DFT results

compound; space group; theory; remark; result
scandium titanium oxide ScTiO; No. 129; r2SCAN+rVV10; -; total magnetic moment per formula unit 0.00 μ_B
manganese cobalt lead antimonide Mn4Co8PbSb3; No. 221; r2SCAN; another spin order may be lower; total magnetic moment per formula unit 23.01 μ_B
cubic BaFeO3; -; PBEsol; -; magnetic moment 3.48 μB/formula unit
pyrochlore Gd2O7Sn2; -; N12; other calculations of this phase find no net moment; net magnetic moment 14.00 μB/formula unit
Y15GaZr16O56; R-3m; r2SCAN; -; magnetic moment 0.00 μB/formula unit
UCo2P2; I4/mmm; r2SCAN; -; net moment per formula unit 2.11 μB
barium lead hafnium oxide BaPbHf2O6; No. 225; HSE06; -; magnetic moment 0.00 μB per formula unit
BaMgSiO4; P213; r2SCAN; -; net magnetic moment 0.00 μB per formula unit
Fe8Co2GaSn; I4/mmm; TM; another spin order may be lower; magnetic moment per formula unit 22.67 μB
Ti5Co4Al intermetallic; No. 123; rMS-RPBEl; -; total spin moment per formula unit 3.71 μB
sodium hafnium nitride NaHf4N5; No. 71; r2SCAN; -; magnetic moment per formula unit 0.00 μB
Pd2Ga intermetallic; No. 62; r2SCAN; -; magnetic moment 0.00 μB/formula unit
AgAl3As2Te2; P-4m2; r2SCAN+rVV10; -; total magnetic moment per formula unit 0.00 μ_B
lithium copper hafnium oxide Li2CuHfO4; No. 44; r2SCAN; -; magnetic moment 0.00 μB/formula unit
thallium tantalum fluoride TlTaF6; No. 166; PBE; -; total magnetic moment 0.00 μB per formula unit
actinium oxide Ac2O3; No. 137; HSE06; -; total magnetic moment 0.00 μB/formula unit
LiMg2Ga2 intermetallic; No. 166; PBEsol; -; total magnetic moment per formula unit 0.00 μB
B2Be2O5; No. 46; r2SCAN; -; magnetic moment 0.00 μB/formula unit
InGa7Sb8; F-43m; r2SCAN; -; net moment per formula unit 0.00 μB
barium gold arsenide BaAuAs; No. 63; r2SCAN+rVV10; -; magnetic moment per formula unit 0.00 μB
Ge6SbSc3Te12; No. 2; r2SCAN+rVV10; -; magnetic moment 0.00 μB per formula unit
GeI2La2; No. 166; vdW-DF3-opt2; -; magnetic moment per formula unit 0.00 μB
scandium vanadium carbide ScVC2; No. 166; r2SCAN; -; total magnetic moment per formula unit 0.00 μ_B
Fe2GeO4; Fd-3m; LAK; -; total magnetic moment per formula unit 8.01 μ_B